Calculated properties

crystal	symmetry	method	remark	result
Br1 K1 O3	No. 160	r2SCAN	-	volume of the conventional unit cell (hexagonal axes) 251.8 Å³; number of formula units Z 3
delta-tungsten mononitride	-	PBEsol	-	volume of the conventional unit cell (Z = 1) 20.12 Å³
gallium aluminum arsenide Ga7Al4As11	No. 160	r2SCAN	-	cell volume (hexagonal axes) 1505 Å³; number of formula units Z 3
Ba1 K1 O12 Sr1 Ti4 Y1	No. 25	HSE06	-	volume of the unit cell (20 atoms) 257.4 Å³; volume per atom 12.87 Å³
In2AlAsSe3	Cm	r2SCAN+rVV10	-	cell volume 390.3 Å³; number of atoms in the cell 14
P2S5 (phosphorus(V) sulfide)	No. 43	r2SCAN	-	unit-cell volume (56 atoms) 1415 Å³
C6H12N4O8Ge	No. 2	rVV10	doubtful	unit-cell volume (62 atoms) 617.3 Å³
thorium osmium silicide ThOs3Si2	No. 191	r2SCAN	-	volume of the conventional unit cell (Z = 1) 99.78 Å³
Cs1 Li1 Nb1 O6 Ta1	No. 160	LDA	-	cell volume V (hexagonal axes, 30 atoms) 388.3 Å³
As1 Ga1 In1 N1	No. 160	SevenNet-0 (machine-learned potential)	-	unit cell volume (hexagonal axes, 24 atoms) 480.8 Å³; volume per atom 20.03 Å³
wurtzite AlN	P63mc	RPBE	-	unit-cell volume (4 atoms) 43.13 Å³
As3 Ga4 In2 Sb3	No. 156	LDA	-	unit cell volume (Z = 1) 320.9 Å³
HgZn3S2Se2	R3m	r2SCAN	-	unit-cell volume (hexagonal axes, 24 atoms) 542.2 Å³
KTlO2	R-3m	r2SCAN	-	volume of the unit cell (hexagonal axes, Z = 3) 188.5 Å³; volume per atom 15.71 Å³
scandium aluminum phosphide ScAlP2	No. 31	r2SCAN+rVV10	-	conventional cell volume 1570 Å³; number of atoms in the cell 80
CuZnSn2O6	R3	PBEsol	-	cell volume V (hexagonal axes, 30 atoms) 339.9 Å³; volume per atom 11.33 Å³
silver copper vanadium telluride Ag2CuVTe4	No. 111	r2SCAN+rVV10	-	cell volume 232.8 Å³; number of formula units Z 1
lithium manganese oxide LiMn3O6	No. 141	r2SCAN	-	unit cell volume 815.2 Å³; number of atoms in the cell 80
strontium hafnium zirconium oxide Sr2HfZrO6	No. 123	r2SCAN	-	unit cell volume 141.2 Å³; number of formula units Z 1
F2 S1 Zr1	No. 51	r2SCAN	-	unit cell volume 140.2 Å³; number of formula units Z 2
lithium thallium oxide LiTlO	No. 59	PBEsol	-	volume of the unit cell 97.26 Å³; number of formula units Z 2; volume per atom 16.21 Å³
Hf3Bi intermetallic	No. 82	r2SCAN	-	unit cell volume (32 atoms) 739.2 Å³; volume per atom 23.10 Å³
lanthanum gold silicide La3AuSi3	No. 44	PBEsol	-	unit-cell volume (Z = 2) 335.4 Å³
Mo1 Re1 S3 Se3 Ti1	No. 8	r2SCAN+D3(BJ)	-	cell volume V (18 atoms) 347.9 Å³